[r2SCAN] PrB4 [P4/mbm]: electronic DOS at the Fermi energy = 0.091 per eV per atom
[r2SCAN+rVV10] LiZr2RhIrCuSn2 [R3m], temperature: 300: lattice thermal conductivity κ_L in the c direction at 300 K from the phonon BTE with the r2SCAN functional = 1.23 W m⁻¹ K⁻¹
[PBEsol] Pr2Ir3Al [P63/mmc], (10-13) surface: E_surf = 1.7 J/m2
[r2SCAN] Sr3Ag2 [P4/mbm]: Sr-4d N(E_F) per eV per Sr atom = 0.82, Ag-4d N(E_F) per eV per Ag atom = 0.031
[r2SCAN] Pu2Si2O7 [C2/m]: average volume per atom = 14 Å3/atom
[r2SCAN+rVV10] CuAu-type NbIr(110)/hexagonal Li3P(10-10) interface (remark: this method failed a lab check: work of separation): work of separation W_sep = 1.80 J/m2
[r2SCAN] ThFe2Al10 [Cmcm]: average Bader charge of Th = 1.37 e, average Bader charge of Fe = -2.96 e, average Bader charge of Al = 0.46 e
[r2SCAN] Lu3PO3 [C2/m]: principal component of the electric field gradient at the phosphorus site = 1.12 ×10²¹ V/m², asymmetry parameter of the electric field gradient at P = 0.38
[r2SCAN] Ta2RuN3(10-10) [P-62m], 13.3 Å slab: average DOS within approximately ±0.2 eV of the Fermi level = 0.550 states/eV per atom
[r2SCAN] kyawthuite (BiSbO4): ΔE_hull = 0.0 meV/atom, cohesive energy = 4.21 eV/atom, theoretical density = 8.31 g/cm³, formation energy per atom including spin-orbit coupling = -1.429 eV/atom
[r2SCAN] tetragonal Mo2B: modulus of rigidity = 159 GPa, tensile modulus = 406 GPa
[r2SCAN+U] VP3O9 [P212121]: density-of-states mass of conduction electrons = 8.6 m_e, effective density of states for electrons at T = 300 K = 6.3e+20 cm^-3, E(next same-spin CB) − E(lowest CB) = 0.00 eV, separation between E_c↑ and E_c↓ = 1.28 eV, m_h* = 25 m_e, valence band DOS mass = 10 m_e